CuTiPSe5 (P-1), interstitial Cu / r2SCAN+rVV10 with HSE06 band edges / number of unpaired electrons in the +1 charge state: 0.00 / number of unpaired electrons in the 0 charge state: 1
scheelite-type yttrium orthovanadate, chlorine at the oxygen position (Cl_O) / r2SCAN with HSE06 band edges (remark: further charges may be stable) / number of unpaired electrons in the +1 charge state: 0.00 / number of unpaired electrons in the 0 charge state: 1
chalcopyrite beryllium silicon nitride, vanadium at the beryllium position / r2SCAN with HSE06 band edges / number of unpaired electrons in the +3 charge state: 0.00 / number of unpaired electrons in the +2 charge state: 1 / number of unpaired electrons in the +1 charge state: 2 / number of unpaired electrons in the 0 charge state: 3
orthorhombic Ga1 Mg2 N4 P1 (#31), magnesium-on-gallium antisite defect (Mg_Ga) / r2SCAN with HSE06 band edges (remark: further charges may be stable) / number of unpaired electrons in the 0 charge state: 1 / number of unpaired electrons in the -1 charge state: 0.00
t-zirconia, lithium at the zirconium position (Li_Zr) / r2SCAN with HSE06 band edges / number of unpaired electrons in the +2 charge state: 1 / number of unpaired electrons in the -1 charge state: 0.00 / number of unpaired electrons in the -3 charge state: 0.00
hexagonal Ge3 O9 Sb2 (#176), oxygen vacancy (V_O), site 6h at 0.26 0.19 0.25 / r2SCAN+rVV10 with HSE06 band edges (remark: From another starting structure this defect rearranged the whole cell, so a lower form exists, its energies are upper limits, and its levels may be wrong) / number of unpaired electrons in the 0 charge state: 0.00 / number of unpaired electrons in the -1 charge state: 1 / number of unpaired electrons in the -2 charge state: 0.00
trigonal Ge1 In1 Te3 (#162), arsenic at the tellurium position (As_Te) / r2SCAN+rVV10 with HSE06 band edges (remark: further charges may be stable) / number of unpaired electrons in the +2 charge state: 1 / number of unpaired electrons in the -1 charge state: 0.00
Ge2SiO6 (C2/c), Sb on Ge's site / r2SCAN with HSE06 band edges / number of unpaired electrons in the +1 charge state: 0.00 / number of unpaired electrons in the 0 charge state: 1 / number of unpaired electrons in the -1 charge state: 0.00
pseudowollastonite-type strontium metasilicate, aluminum at the silicon position (Al_Si), site 8f at 0.12 0.46 0.25 / r2SCAN with HSE06 band edges (remark: further charges may be stable) / number of unpaired electrons in the 0 charge state: 1 / number of unpaired electrons in the -1 charge state: 0.00
monoclinic Au2 F8 Zn1 (#14), interstitial hydrogen atom (H_i) / r2SCAN with HSE06 band edges / number of unpaired electrons in the +1 charge state: 0.00 / number of unpaired electrons in the 0 charge state: 1
orthorhombic perovskite barium titanate, lanthanum at the barium position (La_Ba) / r2SCAN with HSE06 band edges (remark: further charges may be stable; By its imaginary polar vibration the perfect crystal would distort at 0 K, and these numbers are for the undistorted form) / number of unpaired electrons in the +1 charge state: 0.00 / number of unpaired electrons in the 0 charge state: 1
orthorhombic Ba1 S3 Te1 (#62), sulfur self-interstitial (S_i) / r2SCAN+rVV10 with HSE06 band edges (remark: further charges may be stable) / number of unpaired electrons in the +2 charge state: 0.00 / number of unpaired electrons in the 0 charge state: 0.00 / number of unpaired electrons in the -1 charge state: 1 / number of unpaired electrons in the -2 charge state: 0.00